With r2SCAN+rVV10, we obtain for K$_{3}$BiNp$_{2}$Se$_{6}$ [No. 12] a mean Bader charge (K) of 0.80 e, a mean Bader charge (Bi) of 1.19 e, a mean Bader charge (Np) of 1.80 e and a mean Bader charge (Se) of -1.20 e.

Calculations on a neutral gallium vacancy in alpha-GaGeTe (gallium chemical potential at its upper limit) with r2SCAN+rVV10 yield a formation energy of 1.81 eV.